* At2 H1 Y1 (space group P6₃/mmc): r²SCAN+rVV10 energy above hull 0.0 meV/atom, density 7.47 g/cm³, formation energy with spin-orbit coupling -1.078 eV/atom
* C₂₀H₁₆Br₂CuN₈S₂ (space group P1̄): r²SCAN+rVV10 energy above hull 296 meV/atom, cohesive energy 4.92 eV/atom, density 1.98 g/cm³
* melt-quenched amorphous Ge₀.₂₂Sb₀.₁₃Se₀.₂₁S₀.₄₄: r²SCAN+rVV10 (remark: a learned potential made the glass) density 3.569 g/cm³, Young's modulus 16.922 GPa, mean coordination 2.570, mean bond length 2.353 Å, formation energy -0.241 eV/atom
* Rh2 Y1 Zr1 (space group P4/mmm): r2SCAN meta-GGA field gradient Vzz (Rh) -0.57 ×10²¹ V/m², field gradient's asymmetry (Rh) 0.00
* Mo1 S6 Ti1 V1 (space group P3m1), lattice fixed to that of WTiMoS₆: r²SCAN+rVV10 (remark: doubtful: the average over energy may be far from the value at the Fermi level itself, and can even change the other way) density of states within about 0.2 eV of the Fermi level 0.233 states/eV per atom
* Mg3 Pt4 Sc1 (space group Pmma): r2SCAN meta-GGA resistivity times mean free path along worst axis 16.1 ×10⁻¹⁶ Ω m²
* Ta2 Ti1 W3 (space group P2/m): r2SCAN meta-GGA electron-phonon coupling constant λ 0.478, electrons' mean free path at 300 K 6.611 nm
* B1 F6 K2(010) surface (space group Cm): HSE06, as a correction to r²SCAN+rVV10 surface ionisation energy by HSE06 9.72 eV, surface electron affinity by HSE06 at the most stable face 5.06 eV
* Co6 Fe1 Zn3(102̄) surface (space group P2₁/m): RPBE (remark: on (10−2), C nearest to Co, O to Fe) barrier to splitting gaseous CO2 in RPBE 0.508 eV
* Ca2 Ga1 Ge3 Ir2 (space group Cm): r2SCAN meta-GGA states at Fermi level with spin-orbit coupling 0.38 per eV per atom
* Pt1 Te1 (space group R3̄m), Al dopant on a Pt site, 1 out of 14: rVV10 density of states within about 0.4 eV of the Fermi level 0.530 states/eV per atom
* Se6 Sn5 Sr1 (space group C2/m), 119Sn Mössbauer spectrum: r²SCAN+rVV10 mean isomer shift against CaSnO3 or SnO2 3.78 mm/s
* Ge1 N2 P1 Ti4 (space group P6̄m2): r2SCAN meta-GGA volume 12.5 Å³/atom
* Fe1 Ni3 S4 (space group I4̄2m): MACE-MPA-0 (machine-learned potential) volume 16.0 Å³/atom
* cubic Laves phase LaMg₂: r2SCAN meta-GGA bulk modulus 37 GPa
* Co1 Mo1 Ni2 O6 (space group Pc): r²SCAN+U volume 11.2 Å³/atom
* As2 Fe1 Ni1 Sr1 (space group I4̄m2): r2SCAN meta-GGA plasma frequency 2.30 eV, rms Fermi velocity 2.88 ×10⁵ m/s, resistivity times mean free path 27.8 ×10⁻¹⁶ Ω m², lowest plasma frequency 1.45 eV, highest plasma frequency 2.62 eV, resistivity times mean free path along best axis 21.5 ×10⁻¹⁶ Ω m²
* Tl₂Co(SO₄)₂·6H₂O Tutton salt: r²SCAN+U other spins edge below the valence band top 0.28 eV, other spins edge above the conduction band bottom 0.66 eV
* Ir1 Nb3 Pt2 (space group P4/mmm): r2SCAN meta-GGA calculated band gap 0.00 eV
* LiRaYS3 (space group Cmcm): HSE06 hybrid DFT calculated band gap 2.86 eV
* rhombohedral Al₂O₃ (0001) covered by cubic Co₂MnSi (111): r²SCAN+rVV10 with HSE06 band edges (remark: this method failed a lab check: a barrier's change between two metals on one substrate) electron barrier 3.21 eV, hole barrier 4.98 eV
* B1 Ba1 P1 Ru2 (space group I4mm): r2SCAN meta-GGA mean interband ε2 from 800 to 2500 nm 16
* β-indium monoselenide (space group P6₃/mmc): r²SCAN+rVV10 rms displacement along one axis at 298 K (In) 0.125 Å, rms displacement along one axis at 298 K (Se) 0.120 Å
* ThRu2P2 (space group P3221): HSE06 hybrid DFT calculated band gap 0.54 eV
* Co1 Li2 O4 Rb2 (space group P1̄): r²SCAN+U field gradient Vzz (Co) -5.16 ×10²¹ V/m², field gradient's asymmetry (Co) 0.94, quadrupole coupling size (Co) 52.4 MHz, highest NQR line (Co) 10.2 MHz
* YOF (yttrium oxyfluoride) (space group C2/c): r2SCAN meta-GGA bulk modulus 123 GPa
* Hg1 Mg1 S2 (space group Cm): r2SCAN meta-GGA shear modulus 17.6 GPa, Young's modulus 47.9 GPa, Poisson ratio 0.36, density 4.95 g/cm³, hydrostatic bulk modulus 58.5 GPa, universal anisotropy index 1.3
* Al6 As5 Sb1 (space group R3), neutral Al vacancy (site 4 of 4), 48-atom cell, μ_i = μ_i(pure element): MS2 (remark: doubtful: it includes the strain energy of another functional's geometry) formation energy 4.82 eV
* F1 S2 Sb1 Sr1 (space group P4/nmm): r2SCAN meta-GGA r2SCAN gap without the coupling 0.28 eV
* Ga1 Si1 Y1 (space group Imma): r2SCAN meta-GGA resistivity times mean free path along worst axis 38.3 ×10⁻¹⁶ Ω m²
* Ba2MgBi2 (space group Ibam), electrons: r²SCAN with spin–orbit coupling (remark: The undoped crystal's own electrons and holes change the coefficient by 10 μV/K or more up to 10¹⁸ per cm³ at 600 K and up to 10¹⁹ at 900 K, and the second set's often at heavier doping and lower temperature too. Those values hang on the gap, and on giving electrons and holes the same relaxation time. r2SCAN usually makes a gap too narrow. HSE06 gives these bands a gap of 0.51 eV) highest power factor over relaxation time (with a coefficient of at least 100 microvolt per K, 300 K) 7.1 ×10¹⁰ W/(m K² s)
* Ga1 Li4 O8 Rh3 (space group R3̄m): r2SCAN meta-GGA mean Bader charge (Li) 0.91 e, mean Bader charge (Ga) 1.93 e, mean Bader charge (Rh) 1.29 e, mean Bader charge (O) -1.18 e